| Formula | Space group | Functional | Result |
|---|---|---|---|
| tetragonal Ba2TaVO6 | I4/mmm | r2SCAN+U | band gap pressure coefficient -20.7 meV/GPa; calculated change in band gap per unit volumetric strain 3.46 eV; calculated aV (lowest direct gap) 2.94 eV; log-log slope of magnetic moment versus volume 0.37; bulk modulus 167 GPa |
| K2NiF4-type Ba2ZrO4 | - | DFT (r2SCAN) | band gap pressure coefficient 6.1 meV/GPa; calculated change in band gap per unit volumetric strain -0.71 eV; calculated aV (lowest direct gap) -0.86 eV; bulk modulus 116 GPa |
| orthorhombic Ba2VN3 | Cmce | DFT (r2SCAN) | band gap pressure coefficient 28.0 meV/GPa; calculated change in band gap per unit volumetric strain -2.25 eV; calculated aV (lowest direct gap) -2.25 eV; bulk modulus 80.3 GPa |
| orthorhombic BaMn2Se3 | Cmcm | r2SCAN+rVV10 | band gap pressure coefficient -71.4 meV/GPa; calculated change in band gap per unit volumetric strain 3.40 eV; calculated aV (lowest direct gap) 3.79 eV; log-log slope of magnetic moment versus volume 0.17; bulk modulus 47.6 GPa |